First-principles data

compound  symmetry  case  method  remark  result
CsAuSe₃  C2/c, No. 15  +3.6% shear strain between [001] and [010]  DFT (PBEsol)  -  theoretical Eg 0.72 eV
hexagonal gallium mononitride  -  nearest-neighbor Fe_Ga–Mg_Ga pair  HSE06 hybrid DFT  -  total magnetic moment in charge state 0 4 μB; total magnetic moment in charge state -1 5 μB
Pd₃ScS₄  Pm-3n, No. 223  -  r2SCAN meta-GGA  -  DOS at EF 0.49 per eV per atom
AgCu3Se3  R-3  -  r2SCAN meta-GGA  -  wavelength at the reflectance minimum 570 nm; R at the reflectance dip 14 %
Ca₂Cu₇Zn₃  P2/m, No. 10  -  r2SCAN meta-GGA  -  mean net atomic charge of Ca from Bader analysis 1.38 e; mean net atomic charge of Cu from Bader analysis -0.35 e; mean net atomic charge of Zn from Bader analysis -0.11 e
Sr₄SbTe₂Cl  I4/mmm, No. 139  (1 0 0) face, 13.0 Å film  PBEsol+D3(BJ)  -  surface electron affinity (EA) 1.97 eV
Rb₂SrPbF₆  Fm-3m, No. 225  -  r2SCAN shifted to the HSE06 gap+SOC  -  direct-transition absorption onset at α = 10 × 10⁴ cm⁻¹ 5.62 eV; optical absorption coefficient for vertical transitions at a wavelength of 589 nm 0.00 per μm; ideal solar cell efficiency for a 0.5 μm thick absorber with direct absorption only 0.0 %
Zn₀.₈₇₅Mg₀.₁₂₅GeO₃  R-3, No. 148  substitutionally disordered alloy  r2SCAN meta-GGA  -  mean atomic volume 9.8 A^3/atom
AlTi₄W₅  P4/mmm, No. 123  -  DFT (PBEsol)  without LO-TO splitting  top zone-centre optical mode 352 cm-1
Sr₃LaCr₂O₈  Amm2, No. 38  -  HSE06 hybrid DFT  -  theoretical Eg 1.90 eV
ZnSe(110) [F-43m]/Ga₂AsP(100) [P-4m2] [zincblende (110)] heterostructure  -  -  HSE06 hybrid DFT  not checked against measurements  hole barrier from ZnSe into Ga₂AsP -0.80 eV; electron barrier from Ga₂AsP into ZnSe -0.22 eV
RhTeBr  P2₁/m, No. 11  2D sheet, 1 layer  rVV10  -  cleaving energy 0.39 J m⁻²